Compound & Space group & Theory & Remark & Result \\
\hline
tetragonal Ti$_5$NbAl$_4$ & #123 & DFT (r2SCAN) & - & total spin moment 1.02 μB per formula unit \\
hexagonal ScAl$_2$Te$_4$ & #186 & rev-vdW-DF2 & - & magnetic moment 0.00 μB/formula unit \\
rhombohedral BaPb$_3$Te$_4$ & #166 & r²SCAN+rVV10 & - & net magnetic moment 0.00 μB/formula unit \\
hexagonal CsVCl$_3$ & #194 & DFT (r2SCAN) & not the ground state & net moment per formula unit 3.0 μB \\
orthorhombic TbCoGa & #62 & DFT (r2SCAN) & 4f moments left out & magnetic moment 0.00 μB/formula unit \\
orthorhombic BaLaScZrO$_6$ & #26 & DFT (r2SCAN) & - & net moment per formula unit 0.00 μB \\
monoclinic PbMnO$_3$ & #15 & r²SCAN+U & - & net magnetic moment 0.00 μB/formula unit \\
monoclinic PtNi$_6$ & #12 & DFT (PBEsol) & - & net magnetic moment per f.u. 4.05 μ_B \\